[r2SCAN+rVV10] CdSnP2 chalcopyrite, neutral tin monovacancy (V_Sn), Sn-rich limit (remark: ends as P on Sn's site beside a vacancy of P): formation energy = 1.98 eV
[DFT-r2SCAN] Sc2SiS (Cmcm), neutral silicon interstitial (Si_i), supercell size: 32 atoms, reference: pure elements: formation energy = 4.44 eV
[PET-OMat-S (machine-learned potential)] Mg3IrZn8 intermetallic (Cm), neutral magnesium monovacancy (V_Mg) (next to 1 Ir, 3 Mg and 12 Zn), supercell size: 36 atoms, reference: pure elements: formation energy = 0.98 eV
[DFT-r2SCAN] KWO3 (Pn-3), neutral O vacancy, O-rich: formation energy = 5.52 eV